{"formula": "InSn(BF₄)F₂", "sg": "C2", "xc": "r²SCAN", "powder d_eff [pm/V]": 1.90, "maximum SHG coefficient d for parallel pump and harmonic polarizations [pm/V]": 3.66, "Miller's ratio [pm/V]": 0.531}
{"formula": "LaSiO₃F", "sg": "P6̄2c", "xc": "r²SCAN", "powder d_eff [pm/V]": 0.84, "maximum SHG coefficient d for parallel pump and harmonic polarizations [pm/V]": 1.22, "Miller's ratio [pm/V]": 0.089}
{"formula": "V2O5", "sg": "Cc", "xc": "r²SCAN", "powder d_eff [pm/V]": 15.1, "maximum SHG coefficient d for parallel pump and harmonic polarizations [pm/V]": 25.7, "Miller's ratio [pm/V]": 0.204}
{"formula": "Zn3Al2SeS5", "sg": "R3", "xc": "r²SCAN", "powder d_eff [pm/V]": 3.79, "maximum SHG coefficient d for parallel pump and harmonic polarizations [pm/V]": 5.24, "Miller's ratio [pm/V]": 0.056}
{"formula": "NdAl₃(BO₃)₄", "sg": "R32", "xc": "r²SCAN", "powder d_eff [pm/V]": 1.39, "maximum SHG coefficient d for parallel pump and harmonic polarizations [pm/V]": 2.01, "Miller's ratio [pm/V]": 0.145}
{"formula": "BiMgO2F", "sg": "P4mm", "xc": "r²SCAN", "powder d_eff [pm/V]": 3.03, "maximum SHG coefficient d for parallel pump and harmonic polarizations [pm/V]": 5.03, "Miller's ratio [pm/V]": 0.138}
{"formula": "Cd₄TeSeS₂", "sg": "I4̄2m", "xc": "r²SCAN", "powder d_eff [pm/V]": 22.1, "maximum SHG coefficient d for parallel pump and harmonic polarizations [pm/V]": 30.2, "Miller's ratio [pm/V]": 0.145}
{"formula": "CaP", "sg": "P6̄2m", "xc": "r²SCAN", "powder d_eff [pm/V]": 2.29, "maximum SHG coefficient d for parallel pump and harmonic polarizations [pm/V]": 3.31, "Miller's ratio [pm/V]": 0.009}